{"compound": "Sr3SeO6", "space_group": "R-3", "system": "face: (0 0 1)", "method": "a learned potential, on slabs that it relaxed and DFT didn't", "area-weighted surface energy of the Wulff shape (MLIP-relaxed slabs, no DFT relaxation) [J m⁻²]": 0.99, "relative area of the predominant {hkl} family on the equilibrium crystal shape (ECS), from MLIP-optimized slabs without DFT reoptimization [%]": 37, "equilibrium morphology flatness from MLFF-optimised slabs without DFT re-optimisation": 1.01, "elongation of the Wulff polyhedron based on surface slabs relaxed by a machine-learned force field instead of DFT": 1, "ECS sphericity from MLFF-relaxed slabs without DFT relaxation": 0.94, "proportion of the equilibrium habit covered by {001} faces, based on MLP-relaxed slabs without DFT re-relaxation [%]": 0.00}